## orthorhombic Ca2Sn
r2SCAN+rVV10 results
volumetric mass density: 3.51 g/cm^3
energy above the lowest-energy combination of other phases: -65 meV/atom
cohesive energy per atom: 3.41 eV atom⁻¹
expt.: density = 3.47 g/cm³ (single crystal, 273 K)